## IF₃ (space group Cmc2₁)
DFT-LDA results
remark: doubtful
unit cell volume: 242.5 Å³
number of atoms in the cell: 16

## C₆H₈Cl₂O₄Pb₂ (space group P2₁/c)
r²SCAN+rVV10 results
unit cell volume (Z = 2): 491.0 Å³

## CuTi₂Zr (space group P4/mmm)
r2SCAN meta-GGA results
unit cell volume (4 atoms): 68.73 Å³

## Ti2WGe6 (space group C222)
r2SCAN meta-GGA results
volume of the conventional unit cell (18 atoms): 278.0 Å³
volume per atom: 15.45 Å³

## gamma-InSe (space group R3m)
rev-vdW-DF2 results
volume of the unit cell (hexagonal axes): 358.3 Å³
number of atoms in the cell: 12

## Al₂MgSiN₄ (space group I4̄2m)
r2SCAN meta-GGA results
volume of the conventional unit cell: 167.8 Å³
number of formula units Z: 2
volume per atom: 10.49 Å³

## R8 Si
vdW-DF-C09 results
cell volume (hexagonal axes, 24 atoms): 438.9 Å³
volume per atom: 18.29 Å³

## LuMgV2O6 (space group Pc)
r²SCAN+U results
unit cell volume (20 atoms): 204.8 Å³

## Zr₄P₃O (space group Cmmm)
MS-PBEl results
unit cell volume (Z = 2): 271.5 Å³

## Zn₂Ag₃Mg (space group P4/mmm)
r2SCAN meta-GGA results
unit cell volume (Z = 1): 97.86 Å³
volume per atom: 16.31 Å³

## Ta₂AsP (space group Pmc2₁)
GGA-PBEsol results
unit-cell volume (8 atoms): 132.1 Å³
volume per atom: 16.51 Å³

## Ta₂ULiN₄ (space group P2/m)
r2SCAN meta-GGA results
unit cell volume: 90.24 Å³
number of atoms in the cell: 8

## FeV₂B₂ (space group P4/mbm)
r2SCAN meta-GGA results
unit-cell volume: 93.70 Å³
number of formula units Z: 2

## IrV₂C (space group R3̄m)
r2SCAN meta-GGA results
cell volume V (hexagonal axes, 12 atoms): 137.0 Å³

## Zn₂AuPd₄Ti (space group R3̄m)
GGA-PBE results
cell volume V (hexagonal axes, Z = 3): 370.7 Å³

## PtTiSi₂ (space group Pmn2₁)
MACE-MPA-0 (machine-learned potential) results
conventional cell volume (8 atoms): 114.7 Å³
volume per atom: 14.33 Å³

## AuRbBr₃ (space group C2/m)
GGA-PBE results
conventional cell volume (Z = 4): 730.9 Å³

## FrRb3I4 (space group Cmmm)
r2SCAN meta-GGA results
unit cell volume: 859.0 Å³
number of atoms in the cell: 16

## ZnMg₂Ba (space group Cmcm)
r2SCAN meta-GGA results
unit cell volume: 473.8 Å³
number of formula units Z: 4
volume per atom: 29.61 Å³

## Rh₃IrCr₁₂ (space group Fm3̄)
GGA-PBEsol results
unit cell volume: 766.6 Å³
number of formula units Z: 4
volume per atom: 11.98 Å³

## HgO (space group Pm3̄m)
GGA-PBEsol results
volume of the conventional unit cell: 26.15 Å³
number of formula units Z: 1
volume per atom: 13.08 Å³

## Ac2NpO6 (space group Pnnm)
r2SCAN meta-GGA results
unit cell volume: 361.8 Å³
number of atoms in the cell: 18

## W₂Zr₃HfN₆ (space group P3̄m1)
GGA-PBE results
unit cell volume: 138.8 Å³
number of formula units Z: 1
volume per atom: 11.56 Å³

## Al2Se3 (space group Pna21)
r2SCAN meta-GGA results
unit-cell volume (Z = 8): 881.5 Å³